Simulation summary

We ran r2SCAN+rVV10 on a neutral vacant N site (Va_N) in Sr2TaN3 (C2/c) and found that its change in total supercell magnetisation on introducing a vacancy is 1 μ_B.
When a neutral vacant O site (Va_O) in Ag3SbO4 (P4_122) is calculated with DFT-HSE06, the change in total supercell magnetisation on introducing a vacancy is 0.00 μ_B.